crystal	symmetry	method	result
NiAs-type ScTe	-	r²SCAN+rVV10	average on-site harmonic force constant for scandium 88 N/m; average on-site harmonic force constant for tellurium 117 N/m
Ag2ZnSiO4	I-4	r²SCAN	average on-site harmonic force constant for silver 49 N/m; average on-site harmonic force constant for zinc 181 N/m; average on-site harmonic force constant for silicon 674 N/m; average on-site harmonic force constant for oxygen 270 N/m
SrMoSiO5	C2/c	r²SCAN+U	average on-site harmonic force constant for strontium 122 N/m; average on-site harmonic force constant for molybdenum 451 N/m; average on-site harmonic force constant for silicon 674 N/m; average on-site harmonic force constant for oxygen 255 N/m
SrSnF6	R-3	r²SCAN	average on-site harmonic force constant for strontium 132 N/m; average on-site harmonic force constant for tin 591 N/m; average on-site harmonic force constant for fluorine 126 N/m
BaYAgO3	P21/m	r²SCAN	average on-site harmonic force constant for silver 143 N/m; average on-site harmonic force constant for barium 111 N/m; average on-site harmonic force constant for yttrium 207 N/m; average on-site harmonic force constant for oxygen 138 N/m
defect chalcopyrite ZnGa2S4	-	r²SCAN	average on-site harmonic force constant for zinc 108 N/m; average on-site harmonic force constant for gallium 187 N/m; average on-site harmonic force constant for sulfur 157 N/m
Mg2FeSbO6	R3	r²SCAN+U	average on-site harmonic force constant for magnesium 176 N/m; average on-site harmonic force constant for iron 239 N/m; average on-site harmonic force constant for antimony 586 N/m; average on-site harmonic force constant for oxygen 222 N/m
layered LiRhO2	-	r²SCAN	average on-site harmonic force constant for lithium 33 N/m; average on-site harmonic force constant for rhodium 500 N/m; average on-site harmonic force constant for oxygen 205 N/m